formula; space group; case; functional; remark; result
MgCd3; I4/mmm; -; r2SCAN; -; "mass density 7.047 g cm⁻³; average distance from each atom to its closest neighbor 3.106 Å; lattice parameter a 4.414 Å; c-axis lattice parameter 8.744 Å; average Cd-site bond length (12 nearest neighbors) 3.111 Å"
KErS2; R-3m; holes; HSE06; -; "maximum PF/τ at 300 K 12 ×10¹⁰ W/(m K² s); maximum PF/τ at 600 K 26 ×10¹⁰ W/(m K² s); maximum PF/τ at 900 K 42 ×10¹⁰ W/(m K² s)"
Ba3Cu2RuO9; C2/m; -; r2SCAN+U; -; "first-neighbor distance r(Ru–O) 1.87 Å; first-neighbor distance r(Cu–O) 1.92 Å; first-neighbor distance r(Ba–O) 2.73 Å"
VFeNiGa; F-43m; -; r2SCAN; -; formation energy per atom -0.24 eV/atom
PbCr3(BO3)4; R32; -; r2SCAN+U; -; bandgap calculated with spin–orbit coupling (SOC) 0.00 eV
α-Pt2Si(112) on top of rhombohedral AlF3(10-14), coincidence cell 3; -; -; r2SCAN+rVV10; this method failed a lab check: work of separation; work of separation 0.369 J m⁻²
Hf4CoP; P4/mcc; -; r2SCAN; -; formation energy per atom -0.62 eV/atom
C10H8Br2CdCl2N2; P2_1/c; -; r2SCAN+rVV10; -; "energy above the convex hull 303 meV/atom; E_coh per atom 4.65 eV/atom; mass density 2.58 g cm⁻³"
calcium pyroniobate; Fd-3m; -; r2SCAN; -; "electric field gradient Vzz at Ca -9.08 ×10²¹ V/m²; Ca quadrupolar asymmetry parameter ηQ 0.00; Ca NQCC (absolute value) 8.96 MHz; highest ν_NQR(Ca) 1.92 MHz; electric field gradient Vzz at Nb 2.72 ×10²¹ V/m²; Nb quadrupolar asymmetry parameter ηQ 0.00"
Zr5Cl4; P-3m1; -; r2SCAN; -; net magnetization 0.00 μB per atom
Pd5Sn7; I4mm; -; r2SCAN; -; "lightness (L*) 84; CIELAB a* 0.00; CIELAB b* 3; C* value in CIELAB color space 3"
monoclinic AlNbO4; C2/m; (001) surface; r2SCAN; -; cation-site NH3 adsorption energy -1.04 eV